DFT results

When face-centered cubic Rh is calculated with DFT (r2SCAN), the bulk modulus K is 283 GPa. Experimentally, Rh (Fm-3m) has a bulk modulus of 270.4 GPa (measurement temperature between 1 and 300 K).